Task: estimate the r²SCAN+rVV10 result for a neutral P vacancy in Pu(HPO3)2 [P-3m1] (P-rich).
Answer: E_form 7.23 eV

Q: What does HSE give for a neutral H vacancy (site 2 of 2) in K3H2GeNO3 [P-1] (40-atom cell, from the pure elements)?
A: The E_form is 2.54 eV.

Q: What does r²SCAN give for a neutral missing Si atom in iron gallium silicide Fe6GaSi [P4/mmm] (μ_Si at the Si-rich limit) (remark: ends as Fe on Si's site beside a vacancy of Fe)?
A: The E_form is 2.00 eV.

Q: What does PET-OMAD-S (machine-learned potential) give for a neutral H interstitial in MoCr4Pt [F-43m] (24-atom cell, from the pure elements)?
A: The E_form is 0.39 eV.

Task: estimate the r²SCAN result for a neutral missing Y atom in delta-yttrium sulfide (2e site (0.01, 0.25, 0.1), under Y-rich conditions).
Answer: E_form 8.54 eV

Q: What does SevenNet-l3i5 (machine-learned potential) give for a neutral As-on-Al antisite (site 7 of 7) in InAl7P4As4 [Pm] (32-atom cell, from the pure elements)?
A: The E_form is 1.49 eV.

Task: estimate the HSE result for a neutral Cd-on-Se antisite (next to 2 Cd and 4 Sn) in CdSn4Se5 [I4] (30-atom cell, from the pure elements) (remark: doubtful: it includes the strain energy of another functional's geometry).
Answer: E_form 2.42 eV

Q: What does r²SCAN give for a neutral missing Nb atom in tantalum niobium oxide TaNb2O6 [P42/mnm] (μ_Nb at the Nb-rich limit)?
A: The E_form is 1.28 eV.